Simulation summary

With r²SCAN, we obtain for Pt2InS3 (P-3m1) a nearest neighbours (Pt–S) of 2.36 Å and a nearest neighbours (Pt–In) of 2.85 Å. Calculations on CsAgMnCl4 (P21/m) with r2SCAN+U+rVV10 yield a nearest neighbours (Mn–Cl) of 2.33 Å, a nearest neighbours (Ag–Cl) of 2.56 Å and a nearest neighbours (Cs–Cl) of 3.33 Å. With r2SCAN+rVV10, we obtain for SbTeBr (P3m1) a nearest neighbours (Sb–Te) of 2.96 Å and a nearest neighbours (Sb–Br) of 3.05 Å. With r²SCAN, we obtain for NaCuTiS3 (Pnma) a nearest neighbours (Cu–S) of 2.24 Å, a nearest neighbours (Ti–S) of 2.38 Å and a nearest neighbours (Na–S) of 2.85 Å. Calculations on SrSnS3 (Pnma) with r²SCAN yield a nearest neighbours (Sn–S) of 2.46 Å and a nearest neighbours (Sr–S) of 3.08 Å. Calculations on Ti2InSb3 (P-4m2) with r²SCAN yield a nearest neighbours (In–Sb) of 2.81 Å and a nearest neighbours (Ti–Sb) of 2.93 Å. Calculations on MgRh2Ga4 (P42/mnm) with r²SCAN yield a nearest neighbours (Rh–Ga) of 2.49 Å and a nearest neighbours (Mg–Rh) of 2.79 Å. With r²SCAN, we obtain for Th5Ge4As (I4/m) a nearest neighbours (Th–Ge) of 3.03 Å and a nearest neighbours (Th–As) of 3.04 Å. Calculations on Nb3Pd2Cu (P4/mmm) with r²SCAN yield a nearest neighbours (Nb–Cu) of 2.75 Å, a nearest neighbours (Nb–Nb) of 2.78 Å and a nearest neighbours (Pd–Pd) of 2.78 Å. With r²SCAN, we obtain for Ba4Sr9Ca2 (P-1) a nearest neighbours (Sr–Ca) of 4.00 Å, a nearest neighbours (Ba–Ca) of 4.09 Å, a nearest neighbours (Sr–Sr) of 4.09 Å, a nearest neighbours (Ba–Sr) of 4.12 Å and a nearest neighbours (Ba–Ba) of 4.20 Å. Calculations on Na2ThTeO6 (R-3) with r²SCAN yield a nearest neighbours (Te–O) of 1.93 Å, a nearest neighbours (Th–O) of 2.29 Å and a nearest neighbours (Na–O) of 2.39 Å. With r²SCAN, we obtain for Ca2Mg2Ni15 (R-3m) a nearest neighbours (Ni–Ni) of 2.38 Å, a nearest neighbours (Mg–Ni) of 2.53 Å and a nearest neighbours (Ca–Ni) of 2.92 Å.